Calculated properties

| crystal | space group | expt. | method | result |
|---|---|---|---|---|
| orthorhombic Mn-Sn compound Mn5Sn | Cmmm, No. 65 | - | DFT-r2SCAN | energy above the ground-state hull 0.0 meV per atom; cohesive energy 3.28 eV per atom; DOS(E_F) 0.48 per eV per atom; bare Sommerfeld coefficient 6.78 mJ/(mol K²); ρ_calc 6.75 g cm⁻³; formation energy per atom including spin-orbit coupling -0.044 eV per atom |
| orthorhombic La-Co-Pt-Al compound La2Co5PtAl4 | Cmmm, No. 65 | - | PBEsol+DMFT | linear specific heat coefficient γ 43.37 mJ/(mol K²) |
| BaPd2AgIn4 | R-3m | - | DFT-r2SCAN | energy above the ground-state hull 79 meV per atom; cohesive energy 3.30 eV per atom; DOS(E_F) 0.41 per eV per atom; bare Sommerfeld coefficient 7.84 mJ/(mol K²); ρ_calc 7.89 g cm⁻³ |
| orthorhombic V-W-Au-Pt compound VWAuPt | Pmmm, No. 47 | - | PBEsol+DMFT | linear specific heat coefficient γ 9.352 mJ/(mol K²) |
| tetragonal magnesium platinum boride (Mg2Pt5B) | I4mm, No. 107 | - | DFT-r2SCAN | energy above the ground-state hull 34 meV per atom; cohesive energy 5.43 eV per atom; DOS(E_F) 0.36 per eV per atom; bare Sommerfeld coefficient 6.72 mJ/(mol K²); ρ_calc 13.61 g cm⁻³; formation energy per atom including spin-orbit coupling -0.637 eV per atom |
| rhombohedral barium zirconate (BaZrO3) | R-3c, No. 167 | BaZrO3 (Pm-3m): heat capacity 24.31 cal/(mol K) (298 K) | DFT-r2SCAN | molar heat capacity at constant volume at 50 K 24.5 J/(mol K); molar heat capacity at constant volume at 100 K 55.5 J/(mol K); molar heat capacity at constant volume at 200 K 89.0 J/(mol K); molar heat capacity at constant volume at 298 K 104.0 J/(mol K); molar heat capacity at constant volume at 600 K 118.5 J/(mol K); molar heat capacity at constant volume at 1000 K 122.5 J/(mol K) |
| tetragonal lanthanum tin oxide (LaSnO) | P4/nmm, No. 129 | - | r2SCAN, harmonic, at constant volume | C_v (r2SCAN, harmonic, T = 298 K) 67.8 J/(mol K) |
| tetragonal calcium gold zinc germanide (CaAuZnGe2) | I-4m2, No. 119 | - | DFT-r2SCAN | energy above the ground-state hull 47 meV per atom; cohesive energy 3.39 eV per atom; DOS(E_F) 0.20 per eV per atom; bare Sommerfeld coefficient 2.40 mJ/(mol K²); ρ_calc 7.59 g cm⁻³; formation energy per atom including spin-orbit coupling -0.454 eV per atom |